Simulation summary

BiSbTe3 (space group Pmn21, orthorhombic), 2D slab, layer count 1; PET-MAD-S 1.6+D3(BJ) (machine-learned potential); energy of cleavage: 0.33 J/m2